KCaRhH6 (F-43m) by DFT (r2SCAN) -> field gradient Vzz (K) 0.00 ×10²¹ V/m², field gradient Vzz (Ca) 0.00 ×10²¹ V/m², field gradient Vzz (Rh) 0.00 ×10²¹ V/m², field gradient Vzz (H) 0.98 ×10²¹ V/m², field gradient's asymmetry (H) 0.03, quadrupole coupling size (H) 0.068 MHz
Ca2PtCuN (P4/mmm) by DFT (r2SCAN) -> field gradient Vzz (Ca) -6.58 ×10²¹ V/m², field gradient's asymmetry (Ca) 0.26, quadrupole coupling size (Ca) 6.50 MHz, highest NQR line (Ca) 1.38 MHz, field gradient Vzz (Cu) -9.82 ×10²¹ V/m², field gradient's asymmetry (Cu) 0.00
Cs2Sr2USe6 (#12) by r2SCAN+rVV10 -> field gradient Vzz (Cs) -8.87 ×10²¹ V/m², field gradient's asymmetry (Cs) 0.41, quadrupole coupling size (Cs) 0.736 MHz, highest NQR line (Cs) 0.155 MHz, field gradient Vzz (Sr) 2.39 ×10²¹ V/m², field gradient's asymmetry (Sr) 0.00
Sc3GaS6 (#36) by DFT (r2SCAN) -> field gradient Vzz (Ga) -3.45 ×10²¹ V/m², field gradient's asymmetry (Ga) 0.56, quadrupole coupling size (Ga) 14.3 MHz, highest NQR line (Ga) 7.50 MHz
Bi2InCrO6 (P21/c) by r2SCAN+U -> field gradient Vzz (Bi) -12.0 ×10²¹ V/m², field gradient's asymmetry (Bi) 0.70, quadrupole coupling size (Bi) 122 MHz, highest NQR line (Bi) 19.6 MHz, field gradient Vzz (In) -2.63 ×10²¹ V/m², field gradient's asymmetry (In) 0.88
Ag2SnTe2 (Pm) by r2SCAN+rVV10 -> field gradient Vzz (Sn) -7.33 ×10²¹ V/m², field gradient's asymmetry (Sn) 0.25
LaRu2Sn2 (I4/mmm) by DFT (r2SCAN) -> field gradient Vzz (La) -15.3 ×10²¹ V/m², field gradient's asymmetry (La) 0.00, quadrupole coupling size (La) 76.1 MHz, highest NQR line (La) 16.3 MHz, field gradient Vzz (Ru) 1.60 ×10²¹ V/m², field gradient's asymmetry (Ru) 0.00
VNiRhPt (I-4m2) by DFT (r2SCAN) -> field gradient Vzz (V) -0.82 ×10²¹ V/m², quadrupole coupling size (V) 1.03 MHz, highest NQR line (V) 0.221 MHz, field gradient Vzz (Ni) -2.42 ×10²¹ V/m², field gradient's asymmetry (Ni) 0.20
TbRh3B2 (#191) by DFT (r2SCAN) -> field gradient Vzz (Rh) 6.43 ×10²¹ V/m², field gradient's asymmetry (Rh) 0.75, field gradient Vzz (B) -0.41 ×10²¹ V/m², field gradient's asymmetry (B) 0.00, quadrupole coupling size (B) 0.401 MHz, highest NQR line (B) 0.200 MHz
Rb2KOBr (P4/mmm) by r2SCAN+rVV10 -> field gradient Vzz (Rb) -19.6 ×10²¹ V/m², field gradient's asymmetry (Rb) 0.05, quadrupole coupling size (Rb) 63.2 MHz, highest NQR line (Rb) 31.6 MHz, field gradient Vzz (K) -10.6 ×10²¹ V/m², field gradient's asymmetry (K) 0.00
KPb2IO6 (#14) by DFT (r2SCAN) -> field gradient Vzz (K) -2.74 ×10²¹ V/m², field gradient's asymmetry (K) 0.57, quadrupole coupling size (K) 4.00 MHz, highest NQR line (K) 2.11 MHz, field gradient Vzz (Pb) -16.4 ×10²¹ V/m², field gradient's asymmetry (Pb) 0.55
Pd6Au5S (#71) by DFT (r2SCAN) -> field gradient Vzz (S) 0.97 ×10²¹ V/m², field gradient's asymmetry (S) 0.56, quadrupole coupling size (S) 1.63 MHz, highest NQR line (S) 0.858 MHz
KTl2Sb (#63) by r2SCAN+rVV10 -> field gradient Vzz (Sb) -18.1 ×10²¹ V/m², field gradient's asymmetry (Sb) 0.59, quadrupole coupling size (Sb) 238 MHz, highest NQR line (Sb) 67.4 MHz
UNpSbN2 (#107) by DFT (r2SCAN) -> field gradient Vzz (Sb) -12.0 ×10²¹ V/m², field gradient's asymmetry (Sb) 0.06, quadrupole coupling size (Sb) 157 MHz, highest NQR line (Sb) 47.2 MHz, field gradient Vzz (N) -0.38 ×10²¹ V/m², field gradient's asymmetry (N) 0.22
HfMn4Al8 (#139) by DFT (r2SCAN) -> field gradient Vzz (Hf) 10.9 ×10²¹ V/m², field gradient's asymmetry (Hf) 0.00, quadrupole coupling size (Hf) 891 MHz, highest NQR line (Hf) 191 MHz, field gradient Vzz (Mn) -5.99 ×10²¹ V/m², field gradient's asymmetry (Mn) 0.15
Hf2BSe (#166) by DFT (r2SCAN) -> field gradient Vzz (Hf) 5.61 ×10²¹ V/m², field gradient's asymmetry (Hf) 0.00, quadrupole coupling size (Hf) 457 MHz, highest NQR line (Hf) 97.9 MHz, field gradient Vzz (B) 0.08 ×10²¹ V/m², field gradient's asymmetry (B) 0.00
MnSO3·3H2O (#19) by r2SCAN+U+rVV10 -> field gradient Vzz (Mn) -1.10 ×10²¹ V/m², field gradient's asymmetry (Mn) 0.14, quadrupole coupling size (Mn) 8.76 MHz, highest NQR line (Mn) 2.62 MHz, field gradient Vzz (S) -21.0 ×10²¹ V/m², field gradient's asymmetry (S) 0.05
ScPd6Au5 (#71) by DFT (r2SCAN) -> field gradient Vzz (Sc) 0.45 ×10²¹ V/m², field gradient's asymmetry (Sc) 0.87, quadrupole coupling size (Sc) 2.42 MHz, highest NQR line (Sc) 0.476 MHz
Au2F (C2) by DFT (r2SCAN) -> field gradient Vzz (F) 19.0 ×10²¹ V/m², field gradient's asymmetry (F) 0.07
ScTaFeRu (#99) by DFT (r2SCAN) -> field gradient Vzz (Sc) -0.47 ×10²¹ V/m², field gradient's asymmetry (Sc) 0.00, quadrupole coupling size (Sc) 2.49 MHz, highest NQR line (Sc) 0.533 MHz, field gradient Vzz (Ta) 4.18 ×10²¹ V/m², field gradient's asymmetry (Ta) 0.00
Nb(AsF6)F4 (#2) by r2SCAN+rVV10 -> field gradient Vzz (Nb) -12.7 ×10²¹ V/m², field gradient's asymmetry (Nb) 0.34, quadrupole coupling size (Nb) 97.9 MHz, highest NQR line (Nb) 16.2 MHz, field gradient Vzz (As) -6.55 ×10²¹ V/m², field gradient's asymmetry (As) 0.68
Sc4AuAsSe2 (#10) by DFT (r2SCAN) -> field gradient Vzz (As) -0.97 ×10²¹ V/m², field gradient's asymmetry (As) 0.78, quadrupole coupling size (As) 7.29 MHz, highest NQR line (As) 4.00 MHz
Zr2N2Se (#194) by DFT (r2SCAN) -> field gradient Vzz (Zr) 3.13 ×10²¹ V/m², field gradient's asymmetry (Zr) 0.00, quadrupole coupling size (Zr) 13.3 MHz, highest NQR line (Zr) 3.99 MHz, field gradient Vzz (N) -0.73 ×10²¹ V/m², field gradient's asymmetry (N) 0.00
Cs3NaPb2F9 (#164) by DFT (r2SCAN) -> field gradient Vzz (Na) 0.13 ×10²¹ V/m², field gradient's asymmetry (Na) 0.00, quadrupole coupling size (Na) 0.338 MHz, highest NQR line (Na) 0.169 MHz, field gradient Vzz (Pb) -2.07 ×10²¹ V/m², field gradient's asymmetry (Pb) 0.00
Mn2Co4GaGe (R-3m) by DFT (r2SCAN) -> field gradient Vzz (Mn) 0.05 ×10²¹ V/m², field gradient's asymmetry (Mn) 0.00, quadrupole coupling size (Mn) 0.375 MHz, highest NQR line (Mn) 0.113 MHz, field gradient Vzz (Ga) 0.03 ×10²¹ V/m², field gradient Vzz (Ge) -0.30 ×10²¹ V/m²
CsInVBr6 (P312) by r2SCAN+U+rVV10 -> field gradient Vzz (Br) -21.0 ×10²¹ V/m², field gradient's asymmetry (Br) 0.91, quadrupole coupling size (Br) 156 MHz, highest NQR line (Br) 88.3 MHz
KFe2Mo2O10H3 (#12) by r2SCAN+U -> field gradient Vzz (K) -1.72 ×10²¹ V/m², field gradient's asymmetry (K) 0.92, quadrupole coupling size (K) 2.50 MHz, highest NQR line (K) 1.42 MHz, field gradient Vzz (Fe) 17.0 ×10²¹ V/m², field gradient's asymmetry (Fe) 0.47
La3NiRh2In2Sn (#38) by DFT (r2SCAN) -> field gradient Vzz (In) -5.25 ×10²¹ V/m², field gradient's asymmetry (In) 0.32, quadrupole coupling size (In) 98.0 MHz, highest NQR line (In) 16.2 MHz, field gradient Vzz (Sn) -9.20 ×10²¹ V/m², field gradient's asymmetry (Sn) 0.80
Ba3PdSn3 (#12) by DFT (r2SCAN) -> field gradient Vzz (Pd) -9.98 ×10²¹ V/m², field gradient's asymmetry (Pd) 0.80, quadrupole coupling size (Pd) 159 MHz, highest NQR line (Pd) 43.6 MHz
MnTa2S5 (#63) by r2SCAN+rVV10 -> field gradient Vzz (Mn) -6.59 ×10²¹ V/m², field gradient's asymmetry (Mn) 0.16, quadrupole coupling size (Mn) 52.6 MHz, highest NQR line (Mn) 15.7 MHz, field gradient Vzz (Ta) -8.29 ×10²¹ V/m², field gradient's asymmetry (Ta) 0.46
ordered HfPdCuIn0.5Al0.5 (#115) by DFT (r2SCAN) -> field gradient Vzz (Pd) 2.49 ×10²¹ V/m², field gradient's asymmetry (Pd) 0.65, quadrupole coupling size (Pd) 39.8 MHz, highest NQR line (Pd) 11.2 MHz, field gradient Vzz (Cu) 0.92 ×10²¹ V/m², field gradient's asymmetry (Cu) 0.72
EuGd2O4 (Fd-3m) by DFT (r2SCAN) -> field gradient Vzz (Eu) 0.036 ×10²¹ V/m², field gradient's asymmetry (Eu) 0.61, quadrupole coupling size (Eu) 0.778 MHz, highest NQR line (Eu) 0.219 MHz, field gradient Vzz (Gd) -14.5 ×10²¹ V/m², field gradient's asymmetry (Gd) 0.00